{"formula": "MoO3 (molybdenum oxide)", "sg": "No. 4", "xc": "derived from perturbation theory for the dielectric response (r2SCAN)", "largest principal refractive index": 2.48, "maximum principal value of the molybdenum Born effective charge tensor [e]": 9.15}